Computed values

orthorhombic FeCoP [#62] by r²SCAN → isochoric heat capacity (50 K) 6.9 J/(mol K), isochoric heat capacity (100 K) 27.9 J/(mol K), isochoric heat capacity (200 K) 54.0 J/(mol K), isochoric heat capacity (298 K) 63.9 J/(mol K), isochoric heat capacity (600 K) 71.7 J/(mol K), isochoric heat capacity (1000 K) 73.8 J/(mol K)
hexagonal PdBi [#194] by r²SCAN → isochoric heat capacity (50 K) 28.6 J/(mol K), isochoric heat capacity (100 K) 42.4 J/(mol K), isochoric heat capacity (200 K) 47.8 J/(mol K), isochoric heat capacity (298 K) 49.0 J/(mol K), isochoric heat capacity (600 K) 49.6 J/(mol K), isochoric heat capacity (1000 K) 49.8 J/(mol K)
orthorhombic C12H16N6Zn [#70] by r2SCAN+rVV10 → isochoric heat capacity (50 K) 70 J/(mol K), isochoric heat capacity (100 K) 154 J/(mol K), isochoric heat capacity (200 K) 259 J/(mol K), isochoric heat capacity (298 K) 343 J/(mol K), isochoric heat capacity (600 K) 536 J/(mol K), isochoric heat capacity (1000 K) 672 J/(mol K)
YSb5O12 [R-3m] by r²SCAN → isochoric heat capacity (50 K) 61 J/(mol K), isochoric heat capacity (100 K) 148 J/(mol K), isochoric heat capacity (200 K) 270 J/(mol K), isochoric heat capacity (298 K) 338 J/(mol K), isochoric heat capacity (600 K) 414 J/(mol K), isochoric heat capacity (1000 K) 436 J/(mol K)
monoclinic ZnMoO4 [#14] by r²SCAN → isochoric heat capacity (50 K) 24.6 J/(mol K), isochoric heat capacity (100 K) 57.0 J/(mol K), isochoric heat capacity (200 K) 93.6 J/(mol K), isochoric heat capacity (298 K) 112.8 J/(mol K), isochoric heat capacity (600 K) 136.2 J/(mol K), isochoric heat capacity (1000 K) 144.6 J/(mol K)
rhombohedral Ni2FeRhO6 [#146] by r2SCAN+U → isochoric heat capacity (50 K) 15 J/(mol K), isochoric heat capacity (100 K) 63 J/(mol K), isochoric heat capacity (200 K) 148 J/(mol K), isochoric heat capacity (298 K) 191 J/(mol K), isochoric heat capacity (600 K) 232 J/(mol K), isochoric heat capacity (1000 K) 243 J/(mol K)
Sn2Se3S [Pm] by r2SCAN+rVV10 → isochoric heat capacity (50 K) 48.0 J/(mol K), isochoric heat capacity (100 K) 99.6 J/(mol K), isochoric heat capacity (200 K) 133.2 J/(mol K), isochoric heat capacity (298 K) 141.6 J/(mol K), isochoric heat capacity (600 K) 147.6 J/(mol K), isochoric heat capacity (1000 K) 148.8 J/(mol K)
rhombohedral ordered GeSe0.5S0.5 [#160] by r2SCAN+rVV10 → isochoric heat capacity (50 K) 18.4 J/(mol K), isochoric heat capacity (100 K) 32.6 J/(mol K), isochoric heat capacity (200 K) 43.8 J/(mol K), isochoric heat capacity (298 K) 47.0 J/(mol K), isochoric heat capacity (600 K) 49.2 J/(mol K), isochoric heat capacity (1000 K) 49.6 J/(mol K)
monoclinic CuSeO3 [#14] by r2SCAN+rVV10 → isochoric heat capacity (50 K) 17.5 J/(mol K), isochoric heat capacity (100 K) 43.5 J/(mol K), isochoric heat capacity (200 K) 77.0 J/(mol K), isochoric heat capacity (298 K) 95.5 J/(mol K), isochoric heat capacity (600 K) 115.0 J/(mol K), isochoric heat capacity (1000 K) 121.0 J/(mol K) [expt.: CuSeO3 (orthorhombic, Pbca): heat capacity 97.8 J/(mol K) (298 K)]
K3PS4 [Pnma] by r2SCAN+rVV10 → isochoric heat capacity (50 K) 65.6 J/(mol K), isochoric heat capacity (100 K) 120.0 J/(mol K), isochoric heat capacity (200 K) 162.4 J/(mol K), isochoric heat capacity (298 K) 179.2 J/(mol K), isochoric heat capacity (600 K) 193.6 J/(mol K), isochoric heat capacity (1000 K) 197.6 J/(mol K)
monoclinic NdCrOSe2 [#12] by r²SCAN → isochoric heat capacity (50 K) 28.5 J/(mol K), isochoric heat capacity (100 K) 67.0 J/(mol K), isochoric heat capacity (200 K) 100.5 J/(mol K), isochoric heat capacity (298 K) 112.0 J/(mol K), isochoric heat capacity (600 K) 121.5 J/(mol K), isochoric heat capacity (1000 K) 123.5 J/(mol K)
orthorhombic HoAlO3 by r²SCAN → isochoric heat capacity (50 K) 11.0 J/(mol K), isochoric heat capacity (100 K) 29.5 J/(mol K), isochoric heat capacity (200 K) 67.0 J/(mol K), isochoric heat capacity (298 K) 90.0 J/(mol K), isochoric heat capacity (600 K) 114.0 J/(mol K), isochoric heat capacity (1000 K) 120.5 J/(mol K)
Gd2MoO6 [C2/c] by r²SCAN → isochoric heat capacity (50 K) 32.4 J/(mol K), isochoric heat capacity (100 K) 81.0 J/(mol K), isochoric heat capacity (200 K) 142.2 J/(mol K), isochoric heat capacity (298 K) 173.7 J/(mol K), isochoric heat capacity (600 K) 207.9 J/(mol K), isochoric heat capacity (1000 K) 217.8 J/(mol K)
vacancy-ordered double perovskite Cs2PtI6 by r2SCAN+rVV10 → isochoric heat capacity (50 K) 149.4 J/(mol K), isochoric heat capacity (100 K) 197.1 J/(mol K), isochoric heat capacity (200 K) 216.9 J/(mol K), isochoric heat capacity (298 K) 220.5 J/(mol K), isochoric heat capacity (600 K) 223.2 J/(mol K), isochoric heat capacity (1000 K) 224.1 J/(mol K)
tetragonal SiS2 by r²SCAN → isochoric heat capacity (50 K) 12.0 J/(mol K), isochoric heat capacity (100 K) 28.8 J/(mol K), isochoric heat capacity (200 K) 50.1 J/(mol K), isochoric heat capacity (298 K) 60.6 J/(mol K), isochoric heat capacity (600 K) 70.8 J/(mol K), isochoric heat capacity (1000 K) 73.2 J/(mol K) [expt.: SiS2 (Ibam): heat capacity 77.5 J/(mol K) (298 K)]
triclinic Ag3Cu3P2S8 [#1] by r²SCAN → isochoric heat capacity (50 K) 122 J/(mol K), isochoric heat capacity (100 K) 218 J/(mol K), isochoric heat capacity (200 K) 318 J/(mol K), isochoric heat capacity (298 K) 357 J/(mol K), isochoric heat capacity (600 K) 387 J/(mol K), isochoric heat capacity (1000 K) 395 J/(mol K)
As2O3 [P21] by r2SCAN+rVV10 → isochoric heat capacity (50 K) 23.5 J/(mol K), isochoric heat capacity (100 K) 45.0 J/(mol K), isochoric heat capacity (200 K) 76.0 J/(mol K), isochoric heat capacity (298 K) 94.5 J/(mol K), isochoric heat capacity (600 K) 115.0 J/(mol K), isochoric heat capacity (1000 K) 121.0 J/(mol K) [expt.: As4O6 (cubic, Fd-3m): heat capacity 191.29 J/(mol K) (298 K)]
rhombohedral YAg3Te3 [#148] by r2SCAN+rVV10 → isochoric heat capacity (50 K) 101.5 J/(mol K), isochoric heat capacity (100 K) 147.7 J/(mol K), isochoric heat capacity (200 K) 167.3 J/(mol K), isochoric heat capacity (298 K) 170.8 J/(mol K), isochoric heat capacity (600 K) 173.6 J/(mol K), isochoric heat capacity (1000 K) 174.3 J/(mol K)
ZnGeSe2 [P3m1] by r2SCAN+rVV10 → isochoric heat capacity (50 K) 39.2 J/(mol K), isochoric heat capacity (100 K) 72.0 J/(mol K), isochoric heat capacity (200 K) 91.2 J/(mol K), isochoric heat capacity (298 K) 95.6 J/(mol K), isochoric heat capacity (600 K) 98.8 J/(mol K), isochoric heat capacity (1000 K) 99.2 J/(mol K)
rhombohedral Co3MnO8 [#166] by r2SCAN+U+rVV10 → isochoric heat capacity (50 K) 16 J/(mol K), isochoric heat capacity (100 K) 49 J/(mol K), isochoric heat capacity (200 K) 139 J/(mol K), isochoric heat capacity (298 K) 202 J/(mol K), isochoric heat capacity (600 K) 269 J/(mol K), isochoric heat capacity (1000 K) 288 J/(mol K)
tetragonal BaSr2CrO5 [#140] by r2SCAN+U → isochoric heat capacity (50 K) 47.7 J/(mol K), isochoric heat capacity (100 K) 109.8 J/(mol K), isochoric heat capacity (200 K) 164.7 J/(mol K), isochoric heat capacity (298 K) 188.1 J/(mol K), isochoric heat capacity (600 K) 213.3 J/(mol K), isochoric heat capacity (1000 K) 219.6 J/(mol K)
monoclinic AgGe2As3 [#9] by r²SCAN → isochoric heat capacity (50 K) 50.4 J/(mol K), isochoric heat capacity (100 K) 97.2 J/(mol K), isochoric heat capacity (200 K) 132.0 J/(mol K), isochoric heat capacity (298 K) 141.0 J/(mol K), isochoric heat capacity (600 K) 147.6 J/(mol K), isochoric heat capacity (1000 K) 148.8 J/(mol K)
rhombohedral AgAuF6 [#148] by r²SCAN → isochoric heat capacity (50 K) 54.4 J/(mol K), isochoric heat capacity (100 K) 103.2 J/(mol K), isochoric heat capacity (200 K) 152.0 J/(mol K), isochoric heat capacity (298 K) 172.8 J/(mol K), isochoric heat capacity (600 K) 192.0 J/(mol K), isochoric heat capacity (1000 K) 196.8 J/(mol K)
tetragonal MgHg2 [#139] by r²SCAN → isochoric heat capacity (50 K) 46.2 J/(mol K), isochoric heat capacity (100 K) 63.3 J/(mol K), isochoric heat capacity (200 K) 71.4 J/(mol K), isochoric heat capacity (298 K) 73.2 J/(mol K), isochoric heat capacity (600 K) 74.4 J/(mol K), isochoric heat capacity (1000 K) 74.7 J/(mol K)
monoclinic Ba3YPtRuO9 [#12] by r²SCAN → isochoric heat capacity (50 K) 76 J/(mol K), isochoric heat capacity (100 K) 159 J/(mol K), isochoric heat capacity (200 K) 256 J/(mol K), isochoric heat capacity (298 K) 304 J/(mol K), isochoric heat capacity (600 K) 352 J/(mol K), isochoric heat capacity (1000 K) 366 J/(mol K)
tetragonal GaRuSbO6 [#102] by r²SCAN → isochoric heat capacity (50 K) 13.5 J/(mol K), isochoric heat capacity (100 K) 54.0 J/(mol K), isochoric heat capacity (200 K) 121.5 J/(mol K), isochoric heat capacity (298 K) 161.1 J/(mol K), isochoric heat capacity (600 K) 204.3 J/(mol K), isochoric heat capacity (1000 K) 216.9 J/(mol K)
La3UO6Cl3 [P63/m] by r²SCAN → isochoric heat capacity (50 K) 72 J/(mol K), isochoric heat capacity (100 K) 156 J/(mol K), isochoric heat capacity (200 K) 242 J/(mol K), isochoric heat capacity (298 K) 278 J/(mol K), isochoric heat capacity (600 K) 311 J/(mol K), isochoric heat capacity (1000 K) 320 J/(mol K)
hexagonal AuRhO2 [#194] by r²SCAN → isochoric heat capacity (50 K) 17.6 J/(mol K), isochoric heat capacity (100 K) 34.4 J/(mol K), isochoric heat capacity (200 K) 59.6 J/(mol K), isochoric heat capacity (298 K) 75.6 J/(mol K), isochoric heat capacity (600 K) 92.4 J/(mol K), isochoric heat capacity (1000 K) 96.8 J/(mol K)
orthorhombic RuSi2 [#64] by r²SCAN → isochoric heat capacity (50 K) 4.8 J/(mol K), isochoric heat capacity (100 K) 22.8 J/(mol K), isochoric heat capacity (200 K) 51.0 J/(mol K), isochoric heat capacity (298 K) 62.1 J/(mol K), isochoric heat capacity (600 K) 71.4 J/(mol K), isochoric heat capacity (1000 K) 73.5 J/(mol K)
orthorhombic Sc2Mo3O12 [#60] by r²SCAN → isochoric heat capacity (50 K) 70 J/(mol K), isochoric heat capacity (100 K) 155 J/(mol K), isochoric heat capacity (200 K) 260 J/(mol K), isochoric heat capacity (298 K) 314 J/(mol K), isochoric heat capacity (600 K) 384 J/(mol K), isochoric heat capacity (1000 K) 408 J/(mol K)
cubic Mn3Si [#225] by r²SCAN → isochoric heat capacity (50 K) 10.0 J/(mol K), isochoric heat capacity (100 K) 41.2 J/(mol K), isochoric heat capacity (200 K) 76.4 J/(mol K), isochoric heat capacity (298 K) 88.0 J/(mol K), isochoric heat capacity (600 K) 96.8 J/(mol K), isochoric heat capacity (1000 K) 98.8 J/(mol K) [expt.: heat capacity 100.1 J/(mol K) (299.53 K)]
Ga4GeSb2Te [I-42m] by r2SCAN+rVV10 → isochoric heat capacity (50 K) 72.0 J/(mol K), isochoric heat capacity (100 K) 135.2 J/(mol K), isochoric heat capacity (200 K) 178.4 J/(mol K), isochoric heat capacity (298 K) 189.6 J/(mol K), isochoric heat capacity (600 K) 196.8 J/(mol K), isochoric heat capacity (1000 K) 198.4 J/(mol K)